DFT results

With r²SCAN, we obtain for rhombohedral Sc8CN3S3 [R-3m, #166] a Sc 3d partial density of states at the Fermi level per eV per Sc atom of 0.63, a C 2p partial density of states at the Fermi level per eV per C atom of 0.029, a N 2p partial density of states at the Fermi level per eV per N atom of 0.047 and a S 3p partial density of states at the Fermi level per eV per S atom of 0.059. Calculations on trigonal TiVSnC [P-3m1, #164] with r²SCAN yield a Ti 3d partial density of states at the Fermi level per eV per Ti atom of 0.59, a V 3d partial density of states at the Fermi level per eV per V atom of 0.95, a Sn 5s partial density of states at the Fermi level per eV per Sn atom of 0.027, a Sn 5p partial density of states at the Fermi level per eV per Sn atom of 0.16 and a C 2p partial density of states at the Fermi level per eV per C atom of 0.061. With r²SCAN, we obtain for orthorhombic ZrGaSb [Fdd2, #43] a Zr 4d partial density of states at the Fermi level per eV per Zr atom of 0.57, a Ga 4s partial density of states at the Fermi level per eV per Ga atom of 0.027, a Ga 4p partial density of states at the Fermi level per eV per Ga atom of 0.13, a Sb 5s partial density of states at the Fermi level per eV per Sb atom of 0.011 and a Sb 5p partial density of states at the Fermi level per eV per Sb atom of 0.15. With r²SCAN, we obtain for hexagonal CoZn15 [P-6m2, #187] a Co 3d partial density of states at the Fermi level per eV per Co atom of 1.11 and a Zn 3d partial density of states at the Fermi level per eV per Zn atom of 0.005. With r²SCAN, we obtain for TaNb2W3Mo6 [Immm] a Ta 5d partial density of states at the Fermi level per eV per Ta atom of 0.24, a Nb 4d partial density of states at the Fermi level per eV per Nb atom of 0.26, a W 5d partial density of states at the Fermi level per eV per W atom of 0.34 and a Mo 4d partial density of states at the Fermi level per eV per Mo atom of 0.49. With r²SCAN, we obtain for Hf3AlO [Cmcm] a Hf 5d partial density of states at the Fermi level per eV per Hf atom of 0.65, an Al 3p partial density of states at the Fermi level per eV per Al atom of 0.16 and an O 2p partial density of states at the Fermi level per eV per O atom of 0.087. Calculations on Sr3Fe2OsO9 [P-3m1] with r²SCAN+U yield a Sr 4d partial density of states at the Fermi level per eV per Sr atom of 0.047, a Fe 3d partial density of states at the Fermi level per eV per Fe atom of 0.028, an Os 5d partial density of states at the Fermi level per eV per Os atom of 1.95 and an O 2p partial density of states at the Fermi level per eV per O atom of 0.26. With r²SCAN, we obtain for trigonal LaScIr2Ga2 [P-3m1, #164] a La 5d partial density of states at the Fermi level per eV per La atom of 0.60, a La 4f partial density of states at the Fermi level per eV per La atom of 0.11, a Sc 3d partial density of states at the Fermi level per eV per Sc atom of 0.76, an Ir 5d partial density of states at the Fermi level per eV per Ir atom of 0.49, a Ga 4s partial density of states at the Fermi level per eV per Ga atom of 0.043 and a Ga 4p partial density of states at the Fermi level per eV per Ga atom of 0.78. Calculations on orthorhombic Zr3N [Cmme, #67] with r²SCAN yield a Zr 4d partial density of states at the Fermi level per eV per Zr atom of 0.66 and a N 2p partial density of states at the Fermi level per eV per N atom of 0.075. With r²SCAN, we obtain for monoclinic Ni5RuRh4 [C2/m, #12] a Ni 3d partial density of states at the Fermi level per eV per Ni atom of 0.91, a Ru 4d partial density of states at the Fermi level per eV per Ru atom of 1.06 and a Rh 4d partial density of states at the Fermi level per eV per Rh atom of 0.92. Calculations on tetragonal BaFeCoAs2 [I-4m2, #119] with r²SCAN yield a Ba 5d partial density of states at the Fermi level per eV per Ba atom of 0.22, a Fe 3d partial density of states at the Fermi level per eV per Fe atom of 0.35, a Co 3d partial density of states at the Fermi level per eV per Co atom of 0.85, an As 4s partial density of states at the Fermi level per eV per As atom of 0.009 and an As 4p partial density of states at the Fermi level per eV per As atom of 0.18. With r²SCAN, we obtain for orthorhombic Ti6NbGa5 [Immm, #71] a Ti 3d partial density of states at the Fermi level per eV per Ti atom of 1.10, a Nb 4d partial density of states at the Fermi level per eV per Nb atom of 0.24, a Ga 4s partial density of states at the Fermi level per eV per Ga atom of 0.010 and a Ga 4p partial density of states at the Fermi level per eV per Ga atom of 0.15. With r²SCAN, we obtain for tetragonal Pt5PbSi [P4/mmm, #123] a Pt 5d partial density of states at the Fermi level per eV per Pt atom of 0.16, a Pb 6s partial density of states at the Fermi level per eV per Pb atom of 0.034, a Pb 6p partial density of states at the Fermi level per eV per Pb atom of 0.13 and a Si 3p partial density of states at the Fermi level per eV per Si atom of 0.038. Calculations on orthorhombic Ca2ZnSi3 [Imm2, #44] with r²SCAN yield a Ca 3d partial density of states at the Fermi level per eV per Ca atom of 0.39, a Zn 3d partial density of states at the Fermi level per eV per Zn atom of 0.011 and a Si 3p partial density of states at the Fermi level per eV per Si atom of 0.27. Calculations on cubic NaIr4P12 [Im-3, #204] with r²SCAN yield an Ir 5d partial density of states at the Fermi level per eV per Ir atom of 0.40 and a P 3p partial density of states at the Fermi level per eV per P atom of 0.30. With r²SCAN, we obtain for cubic HfZrRhIr [F-43m, #216] a Hf 5d partial density of states at the Fermi level per eV per Hf atom of 0.67, a Zr 4d partial density of states at the Fermi level per eV per Zr atom of 0.83, a Rh 4d partial density of states at the Fermi level per eV per Rh atom of 0.79 and an Ir 5d partial density of states at the Fermi level per eV per Ir atom of 0.59. Calculations on hexagonal ScRuP [P-62m, #189] with r²SCAN yield a Sc 3d partial density of states at the Fermi level per eV per Sc atom of 0.33, a Ru 4d partial density of states at the Fermi level per eV per Ru atom of 0.38 and a P 3p partial density of states at the Fermi level per eV per P atom of 0.085. Calculations on hexagonal ScNi6Si6 [P6/mmm, #191] with r²SCAN yield a Sc 3d partial density of states at the Fermi level per eV per Sc atom of 0.55, a Ni 3d partial density of states at the Fermi level per eV per Ni atom of 0.35 and a Si 3p partial density of states at the Fermi level per eV per Si atom of 0.15. Calculations on orthorhombic LaZr [Pbcm, #57] with r²SCAN yield a La 5d partial density of states at the Fermi level per eV per La atom of 0.95, a La 4f partial density of states at the Fermi level per eV per La atom of 0.13 and a Zr 4d partial density of states at the Fermi level per eV per Zr atom of 1.02. With r²SCAN, we obtain for La8Mg2Al [C2/m] a La 5d partial density of states at the Fermi level per eV per La atom of 1.02, a La 4f partial density of states at the Fermi level per eV per La atom of 0.11 and an Al 3p partial density of states at the Fermi level per eV per Al atom of 0.47. With r²SCAN, we obtain for tetragonal Rh4Zn2GaSn [P4/mmm, #123] a Rh 4d partial density of states at the Fermi level per eV per Rh atom of 0.21, a Zn 3d partial density of states at the Fermi level per eV per Zn atom of 0.007, a Ga 4s partial density of states at the Fermi level per eV per Ga atom of 0.018, a Ga 4p partial density of states at the Fermi level per eV per Ga atom of 0.10, a Sn 5s partial density of states at the Fermi level per eV per Sn atom of 0.020 and a Sn 5p partial density of states at the Fermi level per eV per Sn atom of 0.13. Calculations on Ag7Sb [Fm-3m] with r²SCAN yield an Ag 4d partial density of states at the Fermi level per eV per Ag atom of 0.033, a Sb 5s partial density of states at the Fermi level per eV per Sb atom of 0.097 and a Sb 5p partial density of states at the Fermi level per eV per Sb atom of 0.40. With r²SCAN, we obtain for monoclinic NiPt3 [C2/m, #12] a Ni 3d partial density of states at the Fermi level per eV per Ni atom of 0.58 and a Pt 5d partial density of states at the Fermi level per eV per Pt atom of 0.86. Calculations on monoclinic Tm2Mo2C3 [C2/m, #12] with r²SCAN yield a Tm 5d partial density of states at the Fermi level per eV per Tm atom of 0.31, a Mo 4d partial density of states at the Fermi level per eV per Mo atom of 0.61 and a C 2p partial density of states at the Fermi level per eV per C atom of 0.12.